First-principles data

compound  symmetry  functional  result
Mg4SnSe2Te3  R3m, no. 160  r²SCAN+rVV10  unit cell volume (hexagonal axes) 747.3 Å³; number of atoms in the cell 30; volume per atom 24.91 Å³
Mo3Ir2Cu3  R32, no. 155  r2SCAN meta-GGA  unit cell volume (hexagonal axes, 24 atoms) 335.9 Å³